{"formula": "CeFr2I4Br2", "sg": "I4/mmm", "xc": "r²SCAN+rVV10", "formation energy [eV/atom]": -1.70}